First-principles data

When PdFeOTe [#129] is calculated with r²SCAN, the stiffness coefficient c11 is 165 GPa, the stiffness coefficient c12 is 115 GPa, the stiffness coefficient c13 is 33.0 GPa, the stiffness coefficient c33 is 116 GPa, the stiffness coefficient c44 is 6.0 GPa and the stiffness coefficient c66 is 93.7 GPa. When TaRh6Ir intermetallic [#123] is calculated with r²SCAN, the stiffness coefficient c11 is 524 GPa, the stiffness coefficient c12 is 138 GPa, the stiffness coefficient c13 is 217 GPa, the stiffness coefficient c33 is 449 GPa, the stiffness coefficient c44 is 190 GPa and the stiffness coefficient c66 is 123 GPa. We ran r²SCAN on CaAu2ZnAl2 intermetallic [#164] and found that its stiffness coefficient c11 is 169 GPa, its stiffness coefficient c12 is 91.0 GPa, its stiffness coefficient c13 is 37.6 GPa, its stiffness coefficient c33 is 92.9 GPa, its stiffness coefficient c44 is 20.8 GPa and its stiffness coefficient c14 is -2.2 GPa. We ran r²SCAN on MnPd12Cu3 intermetallic [#123] and found that its stiffness coefficient c11 is 214 GPa, its stiffness coefficient c12 is 152 GPa, its stiffness coefficient c13 is 156 GPa, its stiffness coefficient c33 is 215 GPa, its stiffness coefficient c44 is 78.6 GPa and its stiffness coefficient c66 is 74.2 GPa. When Al2Li2SeS3 [#5] is calculated with r²SCAN, the stiffness coefficient c46 is 4.6 GPa. We ran r2SCAN+rVV10 on AuTe2F [#8] and found that its stiffness coefficient c11 is 42.2 GPa, its stiffness coefficient c12 is 25.1 GPa, its stiffness coefficient c13 is 26.0 GPa, its stiffness coefficient c22 is 117 GPa, its stiffness coefficient c23 is 27.5 GPa and its stiffness coefficient c33 is 48.6 GPa. When the calcium lanthanum molybdenum oxide CaLa2MoO6 [#14] is calculated with r2SCAN+U, the stiffness coefficient c11 is 232 GPa, the stiffness coefficient c12 is 133 GPa, the stiffness coefficient c13 is 93.2 GPa, the stiffness coefficient c22 is 228 GPa, the stiffness coefficient c23 is 96.1 GPa and the stiffness coefficient c33 is 219 GPa. When YTi2Sn [Cmcm] is calculated with r²SCAN, the stiffness coefficient c44 is 57.9 GPa, the stiffness coefficient c55 is 96.0 GPa and the stiffness coefficient c66 is 58.3 GPa. When La4N [Pm-3m] is calculated with r2SCAN+rVV10, the stiffness coefficient c11 is 81.9 GPa, the stiffness coefficient c12 is 29.9 GPa and the stiffness coefficient c44 is 28.1 GPa. We ran r2SCAN+rVV10 on MnN2S2 [P-1] and found that its stiffness coefficient c45 is 1.0 GPa, its stiffness coefficient c46 is -1.0 GPa and its stiffness coefficient c56 is 1.0 GPa. When Pd5Cu4Au intermetallic [#123] is calculated with r²SCAN, the stiffness coefficient c11 is 191 GPa, the stiffness coefficient c12 is 159 GPa, the stiffness coefficient c13 is 163 GPa, the stiffness coefficient c33 is 192 GPa, the stiffness coefficient c44 is 96.3 GPa and the stiffness coefficient c66 is 83.5 GPa. We ran r2SCAN+rVV10 on the potassium silver zirconium selenide K2Ag2ZrSe4 [#21] and found that its stiffness coefficient c11 is 54.3 GPa, its stiffness coefficient c12 is 14.7 GPa, its stiffness coefficient c13 is 14.0 GPa, its stiffness coefficient c22 is 44.7 GPa, its stiffness coefficient c23 is 14.3 GPa and its stiffness coefficient c33 is 55.8 GPa.